Simulation summary

calcium hafnium sulfide (Pnma)
functional: r²SCAN+rVV10
conventional cell volume (20 atoms): 431.2 Å³

Rh2I5Br (Cm)
functional: rev-vdW-DF2
conventional cell volume: 523.2 Å³
number of atoms in the cell: 16
volume per atom: 32.70 Å³

HfO5SeZr (Pm)
functional: r²SCAN+D3(BJ)
conventional cell volume: 105.9 Å³
number of formula units Z: 1
volume per atom: 13.24 Å³

KScRu2O6 (P4/mmm)
functional: DFT-PBEsol
conventional cell volume: 113.3 Å³
number of atoms in the cell: 10

CrHf2N2W (P4mm)
functional: DFT-r2SCAN
conventional cell volume (6 atoms): 74.91 Å³

CdCu2GeS2Se2 (C2)
functional: DFT-PBEsol
conventional cell volume: 334.4 Å³
number of formula units Z: 2

Co4MnFe3 (Im-3m)
functional: DFT-r2SCAN
conventional cell volume (Z = 2): 183.9 Å³

BeO6Ta2 (P321)
functional: DFT-r2SCAN
conventional cell volume: 97.11 Å³
number of atoms in the cell: 9

B4PbZn (Pmmm)
functional: DFT-r2SCAN
conventional cell volume: 70.03 Å³
number of atoms in the cell: 6

Br5ClPtTl2 (I4mm)
functional: DFT-r2SCAN
conventional cell volume: 540.7 Å³
number of atoms in the cell: 18

tungsten (Pm-3n)
functional: DFT-r2SCAN
conventional cell volume: 129.0 Å³
number of atoms in the cell: 8

Mg2Pb2SeTe3 (P-4m2)
functional: DFT-r2SCAN
conventional cell volume: 308.3 Å³
number of formula units Z: 1

F5KS (Cc)
functional: DFT-r2SCAN
conventional cell volume: 431.8 Å³
number of formula units Z: 4

UCoAs2 (P4/nmm)
functional: DFT-PBE
conventional cell volume: 141.6 Å³
number of atoms in the cell: 8

Ni2Sc3Zn (P4/mmm)
functional: PET-OMat-S (machine-learned potential)
conventional cell volume (Z = 1): 100.7 Å³

Li2MgHg (P4/mmm)
functional: DFT-r2SCAN
conventional cell volume: 74.35 Å³
number of formula units Z: 1